Calculated properties

r2SCAN+rVV10 gives tetragonal AgHgAuI4 (I-4) a magnetic moment of 0.00 μB per formula unit.